compound	symmetry	system	theory	remark	result
Sc2MgRuC	P4/mmm	-	r2SCAN meta-GGA	-	Sc 3d partial density of states at the Fermi level per eV per Sc atom 0.47; Ru 4d partial density of states at the Fermi level per eV per Ru atom 0.28; C 2p partial density of states at the Fermi level per eV per C atom 0.059
ZrF4 (zirconium tetrafluoride)	P2_1/c	electron carriers	r²SCAN with spin–orbit coupling	-	Seebeck coefficient α for a doping density of 1e+18/cm³ at 300 K -635 μV/K; Seebeck coefficient α for a doping density of 1e+19/cm³ at 300 K -438 μV/K; Seebeck coefficient α for a doping density of 1e+20/cm³ at 300 K -245 μV/K; Seebeck coefficient α for a doping density of 1e+21/cm³ at 300 K -89 μV/K
Mg4ZnSeTe4	Cm	+0.75% biaxial strain in the (001) plane	r2SCAN meta-GGA	doubtful	harmonic mean of the directional hole effective masses 0.447 m₀
Mg3HgSe4	P-43m	-	r²SCAN+rVV10	-	mass per unit volume 4.58 g/cm^3; formation energy ΔEcp relative to the most competing phases 31 meV per atom; E_coh per atom 3.26 eV atom⁻¹
Ta3Tl	P4/mmm	-	DFT-LDA	without LO-TO splitting	highest phonon wavenumber at q = 0 (without LO–TO splitting) 186 cm^-1
Li10Zn3Ge4O16	P1	-	r2SCAN meta-GGA	-	enthalpy of formation -2.06 eV atom⁻¹
ZnH4O2Br2	C2/m	-	G0W0+BSE	-	589 nm refractive index with excitonic contributions included 1.835
BaZnP2O7 (barium zinc pyrophosphate)	P-1	-	HSE06 hybrid DFT	-	computed band gap 6.51 eV
Ni5Ge	Cmmm	-	GGA-PBEsol	without LO-TO splitting	highest phonon wavenumber at q = 0 (without LO–TO splitting) 296 cm^-1
Hg(SeH)I	R3m	-	r²SCAN+rVV10	-	electronic density of states N(EF) with SO coupling 0.00 per eV per atom
rock-salt tantalum carbide	-	neutral Ta vacancy (V_Ta), Ta-rich	r2SCAN meta-GGA	-	unrelaxed defect formation energy 4.17 eV; change in total magnetic moment 0.0 Bohr magnetons
ScMgAg3	Cmcm	-	r2SCAN meta-GGA	-	⟨V_Bader⟩(Sc) 11.7 Å^3; ⟨V_Bader⟩(Mg) 6.3 Å^3; ⟨V_Bader⟩(Ag) 24.7 Å^3
Y13Cd2	P-1	-	r²SCAN+rVV10	-	B0 44 GPa
Pb3Cl4Br2	P-3m1	-	HSE06+BSE	-	589 nm refractive index with excitonic contributions included 2.463
BaTeSe2	C2/c	(001) slab, 7.2 Å film	GGA-PBEsol	-	nearest-neighbor distance averaged over all atoms 2.712 Å; geometric slab thickness excluding atomic radii 6.497 Å; shortest nearest-neighbor distance 2.538 Å
BaW2O6	C2/m	(11-1) slab, 2 O termination above W, from the bulk band edges	HSE06 hybrid DFT	-	surface electron affinity 3.22 eV